Computed values

Calculations on ZrNiRhSi2 (space group I-4m2) with r2SCAN meta-GGA yield an energy above hull of 29 meV/atom, a cohesive energy of 5.94 eV/atom, a states at Fermi level of 0.48 per eV per atom, an unenhanced Sommerfeld coefficient of 5.70 mJ/(mol K²) and a density of 7.13 g/cm³. With r²SCAN+rVV10, we obtain for ScCe2Rb2S6 (space group No. 12) an energy above hull of 32 meV/atom, a cohesive energy of 5.05 eV/atom, a states at Fermi level of 0.93 per eV per atom, an unenhanced Sommerfeld coefficient of 24.2 mJ/(mol K²) and a density of 3.55 g/cm³. With r2SCAN meta-GGA, we obtain for Fe2TmSi2 (space group No. 139) an energy above hull of 0.0 meV/atom, a states at Fermi level of 0.29 per eV per atom, an unenhanced Sommerfeld coefficient of 3.35 mJ/(mol K²), a density of 7.37 g/cm³ and a net moment without 4f moments of 4.97 μB per formula unit. Calculations on Ni14SiP (space group No. 123) with r2SCAN meta-GGA yield an energy above hull of 77 meV/atom, a cohesive energy of 4.72 eV/atom, a states at Fermi level of 1.27 per eV per atom, an unenhanced Sommerfeld coefficient of 48.0 mJ/(mol K²) and a density of 8.74 g/cm³.